Na₂CuSb (#63) (temperature: 600, bands: hse06, carriers: holes, doping: 19) was studied in AMSET without the carriers' screening of phonons (r2SCAN's bands fitted to HSE06's, with spin-orbit coupling), where its AMSET hole drift mobility at T = 600 K equals 24 cm² V⁻¹ s⁻¹, its hole mobility μ_h at 600 K along the second-highest-mobility axis (AMSET) equals 31 cm² V⁻¹ s⁻¹, its ratio of POP to total scattering rate for holes in the pristine crystal at T = 600 K equals 99 %, its hole POP scattering rate at 600 K (undoped crystal) equals 127.9 per ps, its AMSET carrier mobility at a p-type doping level of 10¹⁹ cm⁻³ and T = 600 K equals 22 cm² V⁻¹ s⁻¹ and its p-type conductivity at p = 10¹⁹ cm⁻³ and 600 K (AMSET) equals 34 S/cm. Within AMSET without the carriers' screening of phonons (r2SCAN's bands fitted to HSE06's, with spin-orbit coupling), SrZrN₂ (#166) is found to have an AMSET hole drift mobility at T = 600 K of 18 cm² V⁻¹ s⁻¹, a maximum p-type power factor at 600 K from AMSET of 7.1 μW/(cm K²), a p-type Seebeck coefficient S (10¹⁹ cm⁻³, 600 K, AMSET) of 332 uV/K, a peak p-type ZT at 600 K with an assumed lattice thermal conductivity of 0.31, a hole mobility μ_h at 600 K along the second-highest-mobility axis (AMSET) of 23 cm² V⁻¹ s⁻¹ and a hole POP scattering rate at 600 K (undoped crystal) of 151.8 per ps. Within AMSET without the carriers' screening of phonons (r2SCAN's bands fitted to HSE06's, with spin-orbit coupling), chalcopyrite BeSiP₂ is found to have an AMSET hole drift mobility at T = 600 K of 120 cm² V⁻¹ s⁻¹, a maximum p-type power factor at 600 K from AMSET of 61.9 μW/(cm K²), a p-type Seebeck coefficient S (10¹⁹ cm⁻³, 600 K, AMSET) of 450 uV/K, a peak p-type ZT at 600 K with an assumed lattice thermal conductivity of 1.59, a hole mobility μ_h at 600 K along the second-highest-mobility axis (AMSET) of 120 cm² V⁻¹ s⁻¹ and a hole POP scattering rate at 600 K (undoped crystal) of 22.9 per ps.